Computed values

| crystal | symmetry | method | remark | result |
|---|---|---|---|---|
| BaMnCoP<sub>2</sub> | I-4m2, no. 119 | r2SCAN | - | M<sub>tot</sub> per f.u. 2.0 μ_B |
| MnZrBr6 | P-31c | r2SCAN+U+rVV10 | - | magnetic moment per formula unit 0.00 μB |
| Al3O4(OH) | P-1 | r2SCAN | - | total spin moment per formula unit 0.00 μB |
| KTh<sub>2</sub>N<sub>3</sub> | Immm, no. 71 | PBEsol | - | total magnetic moment per formula unit 0.00 μB |
| PrAcO<sub>2</sub>Te | P4/nmm, no. 129 | r2SCAN | 4f moments left out | total spin moment 0.00 μB per formula unit |
| KHf<sub>2</sub>GeTe<sub>2</sub> | P6<sub>3</sub>/mmc, no. 194 | r2SCAN+rVV10 | - | M<sub>tot</sub> per f.u. 0.00 μ_B |
| LaYGaAl | Amm2, no. 38 | r2SCAN | - | total spin moment per formula unit 0.39 μB |
| Mo<sub>2</sub>VSe<sub>5</sub>Te | Cm, no. 8 | HSE06+D3(BJ) | another spin order may be lower | magnetic moment 1.00 μB per formula unit |
| Ag<sub>3</sub>BiF<sub>6</sub> | P2<sub>1</sub>/c, no. 14 | r2SCAN+rVV10 | - | total spin moment 0.00 μB/formula unit |
| SrCo<sub>2</sub>Sb<sub>2</sub> | I4/mmm, no. 139 | BEEF-vdW | - | total magnetic moment per formula unit 1.67 μB |
| TaPtIn | F-43m, no. 216 | r2SCAN | - | total spin moment 0.00 μB/formula unit |
| NaZn2ScS4 | P-3m1 | r2SCAN | - | total spin moment 0.00 μB per formula unit |
| RbCa<sub>2</sub>Sb<sub>3</sub>O<sub>10</sub> | P4/mmm, no. 123 | HSE06 | - | total magnetic moment 0.00 μB per formula unit |
| Nb<sub>6</sub>Ni<sub>16</sub>Ge<sub>3</sub>As<sub>4</sub> | I4/mmm, no. 139 | r2SCAN | - | net moment per formula unit 0.00 μB |
| CaNi<sub>5</sub>Zn<sub>7</sub> | Imm2, no. 44 | r2SCAN | - | magnetic moment 0.00 μB/formula unit |
| TiRh | P4/mmm | HSE06 | in its own antiferromagnetic order | magnetic moment per formula unit 0.00 μB |
| TaCo<sub>2</sub>B<sub>4</sub> | P4<sub>2</sub>/mmc, no. 131 | r2SCAN | - | magnetic moment per formula unit 0.00 μB |
| LiSrNiF<sub>6</sub> | P-31c, no. 163 | r2SCAN+U | - | total magnetic moment 0.00 μB per formula unit |
| LaRhTe | P6<sub>3</sub>/mmc, no. 194 | r2SCAN | - | net magnetic moment 0.00 μB per formula unit |
| C3 K1 O2 Ti4 | R-3m | r2SCAN | - | total spin moment 0.00 μB per formula unit |
| Hf<sub>2</sub>RuTiO<sub>8</sub> | C222, no. 21 | r2SCAN | another spin order may be lower | total spin moment 2.00 μB per formula unit |
| MgGa<sub>2</sub>MoS<sub>6</sub> | C2/c, no. 15 | r2SCAN | - | M<sub>tot</sub> per f.u. 0.00 μ_B |
| La<sub>4</sub>CoNi<sub>3</sub>O<sub>10</sub> | P-1, no. 2 | r2SCAN | another spin order may be lower | magnetic moment 5.00 μB per formula unit |
| Mg3MnO4 | Cmmm | r2SCAN+U | - | total magnetic moment 0.00 μB/formula unit |
| Ba<sub>5</sub>Ga<sub>6</sub>O<sub>14</sub> | Cmc2<sub>1</sub>, no. 36 | HSE06 | - | magnetic moment 0.00 μB/formula unit |
| Fe<sub>2</sub>GeSi | P-6m2, no. 187 | LDA | another spin order may be lower | magnetic moment 2.37 μB/formula unit |
| PdPtSi | I-4m2, no. 119 | r2SCAN+rVV10 | - | magnetic moment per formula unit 0.00 μB |
| CdHfTeO<sub>6</sub> | P-31c, no. 163 | r2SCANh | - | total magnetic moment 0.00 μB per formula unit |
| tolovkite (IrSbS) | P213 | PBE | - | magnetic moment 0.00 μB per formula unit |
| BaLaNbVO<sub>6</sub> | C2/m, no. 12 | r2SCAN | - | total magnetic moment 0.00 μB per formula unit |
| HfIrCu | Cmcm, no. 63 | r2SCAN | - | net moment per formula unit 0.00 μB |
| Lu2PH3 | P-3m1 | r2SCAN | - | total magnetic moment 0.00 μB/formula unit |